DFT results

At the DD-RSH-CAM level, a missing K atom in monoclinic K<sub>4</sub>B<sub>10</sub>O<sub>19</sub>H<sub>4</sub> [C2/c, No. 15] (crystallographic site 8f, atomic coordinates (0.22, 0.39, 0.35)) (remark: further charges may be stable) shows a (0/−) acceptor level above the valence band of 3.68 eV and a (0/−) acceptor level below the conduction band of 6.34 eV.
According to hybrid DFT (HSE06), a Cu interstitial in monoclinic tungsten oxide WO<sub>3</sub> [P2<sub>1</sub>/c, No. 14] (remark: further charges may be stable) has a (2+/+) double donor level above the valence band of 2.08 eV and a (2+/+) double donor level below the conduction band of 1.00 eV.
According to hybrid DFT (HSE06), a missing O atom in tetragonal ordered Mg<sub>0.5</sub>Cd<sub>0.25</sub>Zn<sub>0.25</sub>O [I-42m, No. 121] (remark: further charges may be stable) has a (2+/+) double donor level above the valence band of 1.59 eV, a (2+/+) double donor level below the conduction band of 1.40 eV, a (+/0) donor level above the valence band of 1.76 eV and a (+/0) donor level below the conduction band of 1.22 eV.
At the hybrid DFT (HSE06) level, interstitial H in GaAl4Sb5 [Imm2] shows a (+/−) transition level above the valence band of 0.68 eV and a (+/−) transition level below the conduction band of 0.92 eV.